Calculated properties

When Be3SO2 in Cmc21 is calculated with HSE06 hybrid DFT, the conventional cell volume (24 atoms) is 214.4 Å³.